We ran HSE06 + spin-orbit coupling on As2TeSe2 in R3m and found that its undoped Seebeck coefficient (a, 600 K) is -237 μV/K, its undoped Seebeck coefficient (a, 900 K) is -171 μV/K, its undoped Seebeck coefficient (c, 600 K) is 317 μV/K and its undoped Seebeck coefficient (c, 900 K) is 175 μV/K.
We ran r2SCAN + spin-orbit coupling on TaNiP2 in Pnma (remark: The undoped crystal's own electrons and holes change the coefficient by 10 μV/K or more up to 10²¹ per cm³ at 300 K, up to 10²¹ at 600 K and up to 10²¹ at 900 K, and the second set's often at heavier doping and lower temperature too. Those values hang on the overlap, and on giving electrons and holes the same relaxation time. r2SCAN can close a real gap) and found that its undoped Seebeck coefficient (c, 300 K) is 11 μV/K and its undoped Seebeck coefficient (c, 600 K) is 10 μV/K.